Formula  Space group  Theory  Result
CaSc2Pd4Zn  R-3m  r2SCAN  unscreened Drude ħω_p 4.85 eV; lowest unscreened intraband plasma energy over electric-field directions 4.65 eV; lowest-energy plasmon 10.64 eV; −Re(ε)/Im(ε) at a wavelength of 633 nm 0.29; percentage of solar radiation absorbed by an opaque slab 36 %; VLT (10 nm film) 43 %
BaCu4S4  I4/m  r2SCAN  unscreened Drude ħω_p 2.42 eV; lowest unscreened intraband plasma energy over electric-field directions 1.92 eV; lowest-energy plasmon 1.73 eV; width Δ(ħω) of the transparency band above the plasmon 0.00 eV; percentage of solar radiation absorbed by an opaque slab 67 %; VLT (10 nm film) 83 %
LaIr2Zn5  Immm  r2SCAN  unscreened Drude ħω_p 4.56 eV; lowest unscreened intraband plasma energy over electric-field directions 3.85 eV; lowest-energy plasmon 14.10 eV; −Re(ε)/Im(ε) at a wavelength of 633 nm 0.64; percentage of solar radiation absorbed by an opaque slab 33 %; VLT (10 nm film) 27 %
ZrIrGa  P-62m  r2SCAN  unscreened Drude ħω_p 3.52 eV; lowest unscreened intraband plasma energy over electric-field directions 2.48 eV; lowest-energy plasmon 17.28 eV; percentage of solar radiation absorbed by an opaque slab 48 %; VLT (10 nm film) 19 %; width of the energy range where the principal components of Re ε differ in sign 0.00 eV
Nb4Ru7Ge6  Im-3m  r2SCAN  unscreened Drude ħω_p 1.88 eV; lowest-energy plasmon 21.53 eV; percentage of solar radiation absorbed by an opaque slab 41 %; VLT (10 nm film) 13 %; mean imaginary dielectric constant ε₂ due to interband transitions at wavelengths of 800 to 2500 nm 35
BaPd4P2  P42/mnm  r2SCAN  unscreened Drude ħω_p 3.80 eV; lowest unscreened intraband plasma energy over electric-field directions 3.46 eV; lowest-energy plasmon 16.70 eV; −Re(ε)/Im(ε) at a wavelength of 633 nm 0.08; percentage of solar radiation absorbed by an opaque slab 46 %; VLT (10 nm film) 37 %
MgPtCuZn  F-43m  r2SCAN  unscreened Drude ħω_p 8.16 eV; lowest-energy plasmon 13.29 eV; −Re(ε)/Im(ε) at a wavelength of 633 nm 3.4; percentage of solar radiation absorbed by an opaque slab 20 %; VLT (10 nm film) 52 %; mean imaginary dielectric constant ε₂ due to interband transitions at wavelengths of 800 to 2500 nm 29
Zr2AuIn  I4/mmm  r2SCAN  unscreened Drude ħω_p 4.35 eV; lowest-energy plasmon 13.25 eV; percentage of solar radiation absorbed by an opaque slab 43 %; VLT (10 nm film) 36 %; mean imaginary dielectric constant ε₂ due to interband transitions at wavelengths of 800 to 2500 nm 33